DFT results

At the DFT (r2SCAN) level, ordered Ba0.8Sr0.2O [I4/m, No. 87] shows a gap slope with pressure of -39.1 meV/GPa, a calculated gap slope with log volume of 3.03 eV, a calculated least direct gap slope with log volume of 3.03 eV and a hydrostatic bulk modulus of 77.6 GPa.